First-principles data

Nb₁₄RhSn (space group Cmmm) by DFT-r2SCAN → absorption of a small sphere in water (400 to 700 nm) 13 μm²/μm³, absorption of a small sphere in water (700 to 1350 nm) 3.3 μm²/μm³
Zr4CuN2 (space group Cmcm) by DFT-r2SCAN → absorption of a small sphere in water (400 to 700 nm) 17 μm²/μm³, absorption of a small sphere in water (700 to 1350 nm) 5.5 μm²/μm³
GeP₂S₃Sc₆ (space group C2/m) by DFT-r2SCAN → absorption of a small sphere in water (400 to 700 nm) 16 μm²/μm³, absorption of a small sphere in water (700 to 1350 nm) 12 μm²/μm³
CoHf₆P₂ (space group P6̄2m) by DFT-r2SCAN → absorption of a small sphere in water (400 to 700 nm) 14 μm²/μm³, absorption of a small sphere in water (700 to 1350 nm) 4.3 μm²/μm³
BaGaMg₂Si (space group I4mm) by DFT-r2SCAN → absorption of a small sphere in water (400 to 700 nm) 16 μm²/μm³, absorption of a small sphere in water (700 to 1350 nm) 6.2 μm²/μm³
V5W4Rh (space group P4/mmm) by DFT-r2SCAN → absorption of a small sphere in water (400 to 700 nm) 11 μm²/μm³, absorption of a small sphere in water (700 to 1350 nm) 3.3 μm²/μm³
AlGaLaY (space group F4̄3m) by DFT-r2SCAN → absorption of a small sphere in water (400 to 700 nm) 13 μm²/μm³, absorption of a small sphere in water (700 to 1350 nm) 2.8 μm²/μm³
HoLiSn (space group P6₃mc) by DFT-r2SCAN → absorption of a small sphere in water (400 to 700 nm) 18 μm²/μm³, absorption of a small sphere in water (700 to 1350 nm) 4.0 μm²/μm³